Computed values

formula  method  remark  inverse interfacial capacitance density including ionic relaxation [m²/F]  added EOT (electronic + ionic response) [Å]
Al2O3(0001) (R-3c) deposited on Ni(111) (Fm-3m)  r²SCAN+rVV10  an idealized interface; this method failed its lab check  -3.1  -1.1
BaF2(110) (Fm-3m) deposited on IrO2(100) (P4_2/mnm)  r²SCAN+rVV10  an idealized interface; this method failed its lab check  0.2  0.1
Ta2O5(111) (C2/c) deposited on Fe(110) (Im-3m)  r²SCAN+rVV10  an idealized interface; this method failed its lab check  -0.9  -0.3
MgO(100) (Fm-3m) deposited on graphene  r²SCAN+rVV10  an idealized interface; this method failed its lab check  7.6  2.6